LiSc3Al2 [P-3m1] / DFT (PBE) / formation energy per atom: -0.31 eV per atom
ordered Cd0.5Zn0.5S [I-42d] / r2SCAN meta-GGA / volume per atom: 22.3 Å³/atom
ordered Ca3GeSe1.5S2.5 [R3m] / HSE06 hybrid DFT / magnetic moment: 0.00 μB per atom
In2SeS, sheet / PBE0@PBE / calculated minimum direct energy gap: 3.505 eV
NpMgGe [P4/nmm] / DFT (PBE) / ρ: 8.33 g/cm^3 / decomposition energy (negative if stable): 90 meV per atom / cohesive energy E_c: 3.58 eV per atom / total DOS at the Fermi energy: 1.46 per eV per atom
Ge2OS [P21], (001) face / r2SCAN+rVV10 / surface semilocal IP: 5.13 eV / surface semilocal EA: 3.27 eV
BSeS [Aea2] / HSE06 hybrid DFT / calculated E_g^dir: 1.62 eV
TiCoRhBe [F-43m] / r2SCAN meta-GGA / calculated bandgap: 0.00 eV
NbO(PO4) [P42/mbc] / r2SCAN meta-GGA / magnetic moment: 0.00 μB per atom
NaCl-type ScS / DFT (PBEsol) / ρ: 3.753 g/cm^3 / average distance from each atom to its closest neighbor: 2.573 angstrom / unit-cell parameter a: 5.147 angstrom / ⟨d⟩ from the S site to its 6 NNs: 2.573 angstrom; vs experiment: density = 3.59 g/cm³ (pycnometry), a = 5.165 Å (NaCl type)
Y2In5Ge [Pmmm] / linear response in PBEsol / electron-phonon coupling constant λ: 0.38
cubic perovskite CsCdBr3 [Pm-3m] / DFT (PBEsol) / electron effective mass m*: 0.14 m0